Within r²SCAN, Cu2BeSiSe4 in I-42m is found to have a convex hull distance ΔE_hull of 37 meV atom⁻¹, a crystal binding energy relative to isolated atoms of 3.77 eV atom⁻¹ and a ρ_calc of 5.06 g cm⁻³.

Within r²SCAN, a VCo3Pd2(001) slab in C2/m is found to have a work function Φ of 4.6 eV.

TmBi2O4Br in P4/mmm was studied in r²SCAN, where its ΔHf equals -2.2 eV atom⁻¹.

m-silver dimolybdate was studied in r²SCAN, where its 4d orbital population per Ag atom (occupied states) equals 9.8, its occupied Ag 4d band centre relative to the VBM equals -1.58 eV, its 4d orbital population per Mo atom (occupied states) equals 3.4, its occupied Mo 4d band centre relative to the VBM equals -5.07 eV, its 2p orbital population per O atom (occupied states) equals 4.8 and its occupied O 2p band centre relative to the VBM equals -3.61 eV.

Within r²SCAN+rVV10, P63/mmc Ru(0001) on P6/mmm TaB2(0001) is found to have an interfacial work of separation of 6.07 J/m^2, a closest atomic contact across the interface of 2.51 Å and a contact potential of 0.271 eV.

Ti4FeRu3 in Pmmm was studied in r²SCAN, where its Drude plasma energy ħΩ_p equals 4.00 eV, its Fermi-surface rms average of vF equals 5.85 ×10⁵ m/s, its interconnect figure of merit ρλ equals 18.4 ×10⁻¹⁶ Ω m², its minimum plasma frequency equals 3.06 eV, its plasma frequency along the direction where it is highest equals 4.47 eV and its ρλ along the most favorable axis equals 14.5 ×10⁻¹⁶ Ω m².

Within r²SCAN with HSE06 band edges, La_Ba in scheelite-type barium molybdate (remark: further charges may be stable) is found to have a ZPL for capture of a valence-band hole (initial charge state 0) of 4.24 eV, a lattice relaxation energy for hole capture by the 0 charge state of 1.07 eV, an average vibrational quantum for hole capture by a center of charge 0 of 77 meV, a lower bound on the electron–phonon coupling strength (Huang–Rhys S) for hole capture at defect charge 0 of 13.9, a classical barrier height Eb for nonradiative h⁺ capture at q = 0 of 2.34 eV and a PL peak position for radiative hole capture by the 0 charge state of 3.17 eV.

Within r²SCAN, NiPtGa in Pnma is found to have an electronic DOS at the Fermi energy of 0.48 per eV per atom.